First-principles data

Within PET-OMat-S (machine-learned potential), AgIr2Ni (space group #123) is found to have an elastic stiffness constant C44 of 105.1 GPa, a ν (Hill average) of 0.339, a longitudinal sound velocity vl (polycrystalline) of 4.529 km s⁻¹, a transverse acoustic velocity vT in polycrystalline form of 2.237 km s⁻¹ and a Debye characteristic temperature from elastic data of 307.9 K.